Simulation summary

| Compound | Space group | Theory | Remark | Result |
|---|---|---|---|---|
| orthorhombic K₂PtS₂ | Immm | GGA-PBEsol | - | volume of the conventional unit cell 236.5 Å³; number of formula units Z 2; volume per atom 23.65 Å³ |
| rhombohedral NbReS₂Se₂ | R3m | PBE+D3(BJ) | - | unit cell volume (hexagonal axes) 334.1 Å³; number of atoms in the cell 18 |
| GaAl2 | C2/m | PET-OMAD-S (machine-learned potential) | - | unit cell volume (12 atoms) 197.5 Å³ |
| cubic AuIF₆ | Fm-3m | GGA-PBEsol | - | volume of the unit cell (Z = 4) 674.6 Å³ |
| monoclinic InGaSTe | C2 | PET-OMAD-S (machine-learned potential) | - | unit-cell volume (16 atoms) 419.5 Å³ |
| monoclinic Au₃Ag₂Sn | C2/m | GGA-PBEsol | - | conventional cell volume (Z = 2) 214.9 Å³ |
| orthorhombic Sc₃MgC₄ | Immm | r²SCAN | - | conventional cell volume 193.9 Å³; number of atoms in the cell 16 |
| tetragonal TiNbCo₂Sn₂ | P-4m2 | GGA-PBEsol | - | unit cell volume 102.0 Å³; number of formula units Z 1 |
| hexagonal Sc₅Pb₃ | P6₃/mcm | r2SCAN0 | - | cell volume (Z = 2) 383.7 Å³ |
| MnNbO3F | P21/m | r2SCAN+U | - | unit cell volume (Z = 2) 154.7 Å³; volume per atom 12.89 Å³ |
| rhombohedral ZrSn₃Te₈ | R-3m | GGA-PBEsol | - | unit cell volume (hexagonal axes, Z = 3) 1114 Å³; volume per atom 30.94 Å³ |
| monoclinic LiNbFe₂P₂ | P2₁/m | r²SCAN | - | volume of the conventional unit cell 155.9 Å³; number of formula units Z 2 |
| rhombohedral Pb₈Te | R-3m | r²SCAN | - | unit cell volume (hexagonal axes, Z = 3) 840.8 Å³; volume per atom 31.14 Å³ |
| monoclinic P₄S₄ (tetraphosphorus tetrasulfide) | P2₁/c | r2SCAN+rVV10 | - | cell volume V 737.3 Å³; number of atoms in the cell 32 |
| tetragonal CdCoO₂ | P-4m2 | GGA-PBEsol | not the ground state | volume of the unit cell 53.71 Å³; number of atoms in the cell 4 |
| YbThGe2O7 | C2 | r²SCAN | - | unit cell volume 326.7 Å³; number of atoms in the cell 22 |